Q: What does DFT (r2SCAN) give for the Ag₂Li₃F₄ (112̄0) surface (space group P3m1)?
A: The γ_surf is 0.6 J m⁻².

Task: estimate the DFT (r2SCAN) result for the (001) surface of Nd2Co2Ga (space group Immm).
Answer: γ_surf 0.8 J m⁻²

Task: estimate the DFT (r2SCAN) result for the Bi₄Ba₈H₂O (112) surface (space group I4/mmm).
Answer: γ_surf 0.5 J m⁻²

Q: What does DFT (r2SCAN) give for the orthorhombic CoP (011) surface (terminated by P over Co)?
A: The γ_surf is 1.1 J m⁻².

Task: estimate the DFT (r2SCAN) result for the Ru₃V₂Mg (112̄0) surface (space group P3̄m1).
Answer: γ_surf 2.5 J m⁻²

Q: What does DFT (r2SCAN) give for the (11-2) surface of Ni4BeSi (space group C2/m) (no spin)?
A: The γ_surf is 2.2 J m⁻².

Q: What does DFT (r2SCAN) give for the TaSnS₂ (0001) surface (space group R3̄m)?
A: The γ_surf is 0.3 J m⁻².

Q: What does DFT (r2SCAN) give for the Ga₂Mg₅Ba (121) surface (space group Immm)?
A: The γ_surf is 0.7 J m⁻².

Q: What does DFT (PBEsol) give for the Ag₄LaMg₅ (101) surface (space group P4/mmm) (9.7 Å slab)?
A: The γ_surf is 1.1 J m⁻².

Task: estimate the DFT (r2SCAN) result for the GaYTeO₆ (101̄0) surface (space group P3̄1c).
Answer: γ_surf 1.3 J m⁻²

Task: estimate the DFT (r2SCAN) result for the Ga₅Mn₂Sc (101) surface (space group I4/mmm) (terminated by half a layer of Ga over Ga and Mn).
Answer: γ_surf 1.2 J m⁻²

Q: What does DFT (r2SCAN) give for the Nb₄Ca₃NaN₈ (011̄2) surface (space group R3̄m)?
A: The γ_surf is 0.9 J m⁻².